Task: estimate the VASP (HSE06 on PBE+U geometries) result for the Ca impurity in 1000-nm-thick Ga$_{19}$In$_{17}$N$_{36}$ with a doping concentration of 3 × 10¹⁶ cm⁻³.
Answer: trap energy E$_{T}$ − E$_{V}$ 0.5124 eV and log10(J$_{dark}$) -20.6 A/cm²

Q: What does VASP (HSE06 on PBE+U geometries) give for the strontium–oxygen complex in Al$_{6}$Ga$_{30}$N$_{36}$?
A: The trap energy E$_{T}$ − E$_{V}$ is 0.6823 eV, the base-10 logarithm of the hole capture coefficient is -6.67 cm³/s, the peak temperature in deep level transient spectroscopy is 317 K and the photoluminescence energy is 2.39 eV.

Q: What does VASP (PBE+U) give for the zinc–phosphorus complex in Ga$_{30}$In$_{6}$N$_{36}$?
A: The trap energy E$_{T}$ − E$_{V}$ is 0.6295 eV, the base-10 logarithm of the hole capture coefficient is -8.42 cm³/s, the peak temperature in deep level transient spectroscopy is 325 K and the rate coefficient for radiative electron capture is 0.830 10⁻¹³ cm³/s.

Q: What does VASP (HSE06 on PBE+U geometries) give for beryllium in Al$_{24}$Ga$_{12}$N$_{36}$?
A: The trap energy E$_{T}$ − E$_{V}$ is 0.8816 eV, the base-10 logarithm of the hole capture coefficient is -4.90 cm³/s, the photoluminescence energy is 2.76 eV and the rate coefficient for radiative electron capture is 0.174 10⁻¹³ cm³/s.

Q: What does VASP (PBE+U) give for Be–As in 25 nm of Ga20In16N36?
A: The trap energy E$_{T}$ − E$_{V}$ is 1.034 eV.

Q: What does VASP (PBE+U) give for calcium in Al$_{13}$Ga$_{23}$N$_{36}$?
A: The trap energy E$_{T}$ − E$_{V}$ is 0.9247 eV, the base-10 logarithm of the hole capture coefficient is -6.33 cm³/s, the peak temperature in deep level transient spectroscopy is 411 K and the photoluminescence energy is 2.57 eV.

Task: estimate the VASP (HSE06 on PBE+U geometries) result for Ba–O in Ga32In4N36.
Answer: trap energy E$_{T}$ − E$_{V}$ 0.7691 eV, photoluminescence energy 1.57 eV and rate coefficient for radiative electron capture 0.679 10⁻¹³ cm³/s

Task: estimate the VASP (HSE06 on PBE+U geometries) result for a 10 nm film of Ga$_{24}$In$_{12}$N$_{36}$ doped with barium.
Answer: trap energy E$_{T}$ − E$_{V}$ 1.067 eV, energy barrier for electron capture 0.125 eV, common logarithm of the Shockley–Read–Hall recombination lifetime -8.42 s and η$_{IQE}$ at 1000 A cm⁻² 29.5 %

Task: estimate the VASP (HSE06 on PBE+U geometries) result for beryllium in Al$_{8}$Ga$_{28}$N$_{36}$.
Answer: trap energy E$_{T}$ − E$_{V}$ 0.6205 eV, energy barrier for hole capture 0.000700 eV, base-10 logarithm of the hole capture coefficient -4.47 cm³/s and peak temperature in deep level transient spectroscopy 244 K

Task: estimate the VASP (HSE06 on PBE+U geometries) result for a 4 nm film of Ga$_{22}$In$_{14}$N$_{36}$ doped with barium.
Answer: trap energy E$_{T}$ − E$_{V}$ 1.104 eV, energy barrier for electron capture 0.0520 eV, common logarithm of the Shockley–Read–Hall recombination lifetime -9.39 s and η$_{IQE}$ at 1000 A cm⁻² 2.76 %